Computed values

Formula & Space group & Case & Theory & Remark & Result \\
\hline
wurtzite AlN & P63mc & O on N's site next to O on N's site & hybrid DFT (HSE06) & shallow levels aren't counted & highest stable charge 2 e; lowest stable charge -2 e \\
monoclinic ZrO₂ & - & Hf_Zr–Ta_Zr pair & hybrid DFT (HSE06) & shallow levels aren't counted & highest stable charge 1 e; lowest stable charge 0 e \\
C & Fd3̄m & Mg_C–V_C pair & hybrid DFT (HSE06) & shallow levels aren't counted & highest stable charge 1 e \\
rutile SnO₂ & P4₂/mnm & Zn_Sn defect & hybrid DFT (HSE06) & the host may rearrange around Zn_Sn(+2); shallow levels aren't counted & highest stable charge 2 e \\
bromellite (BeO) & - & B_Be–Li_Be pair & hybrid DFT (HSE06) & shallow levels aren't counted & highest stable charge 1 e \\
bixbyite In₂O₃ & - & Hf_In–Zn_In pair & hybrid DFT (HSE06) & shallow levels aren't counted & highest stable charge 1 e; lowest stable charge 0 e \\